| crystal | symmetry | system | functional | result |
|---|---|---|---|---|
| Ni3VTe4 | P-43m | - | r2SCAN | V/N 23.3 Å3/atom |
| alpha-V3S | - | - | r2SCAN | real part of the dielectric function at 633 nm -3.2; Im(ε) at 633 nm 34 |
| hexagonal La2Ni3Si | P63/mmc, #194 | - | r2SCAN | principal component of the electric field gradient at the lanthanum site 4.15 ×10²¹ V/m²; lanthanum electric field gradient (EFG) asymmetry parameter 0.00; La NQCC (absolute value) 20.7 MHz; highest nuclear quadrupole resonance frequency of lanthanum 4.43 MHz; principal component of the electric field gradient at the nickel site -2.00 ×10²¹ V/m²; nickel electric field gradient (EFG) asymmetry parameter 0.75 |
| Sc2InN3 | P2/m | Hg substituting for In, 1 in 4 | PBEsol | net spin magnetization integrated over the cell 0.968 μ_B; maximum atom-resolved spin moment 0.161 μ_B |
| monoclinic ordered Sn0.2Ge0.8Se | C2/m, #12 | 119Sn Mössbauer effect | r2SCAN | isomer shift (IS) at the Sn site relative to CaSnO3 or SnO2 3.64 mm/s |
| tetragonal Ti2FeCoRh2Al2 | P-4m2, #115 | - | r2SCAN | shear elastic modulus 119 GPa; E-modulus 298 GPa; Poisson's ratio ν 0.25; density 7.43 g/cm³; hydrostatic bulk modulus 202 GPa; universal anisotropy index (5G_V/GR + KV/KR − 6) 0.05 |
| monoclinic ordered AgAlTe1.5Se0.5 | C2, #5 | selenium vacancy (V_{Se}), at the allowed chemical potentials that minimize its formation energy | r2SCAN+rVV10 with HSE06 band edges | formation energy with the Fermi level at midgap 1.88 eV |
| monoclinic C14H14MnN10 | P21/c, #14 | - | r2SCAN+rVV10 | E_f 0.06 eV/atom |
| PtAuZn2 | Pmmm | - | r2SCAN | interband contribution to ε2 at 0.5 eV 57; interband contribution to ε2 at 0.75 eV 27; interband contribution to ε2 at 1 eV 18; interband contribution to ε2 at 1.25 eV 14; interband contribution to ε2 at 1.5 eV 9.1; interband contribution to ε2 at 2 eV 8.0 |
| hexagonal Er3CuSiS7 | P63, #173 | - | r2SCAN | average electron effective mass 0.82 m₀ |
| tetragonal CaPd2SiAs | I4mm, #107 | - | r2SCAN | ħω_p (intraband, unscreened) 4.45 eV; unscreened plasma energy (minimum over polarisation directions) 3.82 eV; lowest plasmon frequency 14.45 eV; plasmonic quality factor −ε1/ε2 at 633 nm 0.11; solar energy absorption of an opaque layer 48 %; visible light transmission (VLT) through a 10 nm film 40 % |
| tetragonal La5AsSe4 | I4/mmm, #139 | - | r2SCAN+rVV10 | V/N 28.4 Å3/atom |